DFT results

We ran r²SCAN on Sc5Ir4Au (space group P4/mmm) and found that its interband ε2 (3 eV) is 7.4 and its interband ε2 (5 eV) is 17. When In2GaF6 (space group C2/m) is calculated with r²SCAN, the electrons per atom (filled shells, In 5s) is 1.1, the band centre from the Fermi level (filled shells, In 5s) is -4.38 eV, the electrons per atom (filled shells, In 5p) is 0.9, the band centre from the Fermi level (filled shells, In 5p) is -4.40 eV, the electrons per atom (filled shells, Ga 4s) is 0.4 and the band centre from the Fermi level (filled shells, Ga 4s) is -9.18 eV. We ran r²SCAN on the (100) surface of Ca2PdAuAl4 (space group Amm2) (ending in half a plane of CaAu over Al) and found that its surface energy is 1.38 J/m². When ThRu2P2 (space group Pnma) is calculated with r²SCAN, the volume is 16.4 Å³ per atom. When EuAg2Zn3 (space group P6/mmm) is calculated with r²SCAN, the magnetic moment is 1.21 μB per atom. When Ca2Ni3RhSb4 (space group P-4m2) is calculated with r²SCAN, the states at the Fermi level per eV per atom of its element (Ca 3d) is 0.35, the states at the Fermi level per eV per atom of its element (Ni 3d) is 0.70, the states at the Fermi level per eV per atom of its element (Rh 4d) is 1.04, the states at the Fermi level per eV per atom of its element (Sb 5s) is 0.072 and the states at the Fermi level per eV per atom of its element (Sb 5p) is 0.43. We ran r2SCAN+rVV10 on K4Ru2OCl10 (space group I4/mmm) and found that its isochoric specific heat at 298 K is 0.530 J/(g K). When LaMnSbO6 (space group P312) is calculated with rVV10+U, the elastic constant C44 is 58.85 GPa, the largest spin moment on one atom is 2.924 μB, the Poisson's ratio (Hill average) is 0.316, the longitudinal speed of sound in a polycrystal is 6.139 km/s, the transverse speed of sound in a polycrystal is 3.183 km/s and the elastic Debye temperature is 443.2 K. When AgIn2Ga (space group Amm2) is calculated with r²SCAN, the absorption of a small sphere in water (400 to 700 nm) is 7.7 μm²/μm³ and the absorption of a small sphere in water (700 to 1350 nm) is 1.6 μm²/μm³. We ran r2SCAN with HSE06 band edges on Cl substituting for S in Cd3BeS4 (space group I-42m) (growth conditions most conducive to defect formation) and found that its formation energy with Fermi level in mid gap is -0.01 eV. We ran r²SCAN on Sr6Al7O16(110) (space group I-43d) (terminated by half a layer of O over Sr, AlO, SrO2, O, Al, Al2O4, Al, O, SrO2, AlO, Sr, 2 O, Sr2Al, 2 O, Sr, AlO, SrO2, O, Al, Al2O4, Al, O, SrO2, AlO, Sr, 2 O and Sr2Al) and found that its work function is 2.51 eV. When ordered CdS0.25Se0.75 (space group R3m) is calculated with GW (G0W0@HSE06), the calculated band gap is 1.77 eV.